Computed values

Task: estimate the linear response in r²SCAN result for Ca4RhIn in P-1 (spin-orbit: if heavy).
Answer: EPC constant λ (r2SCAN, SOC-corrected where applicable) 0.24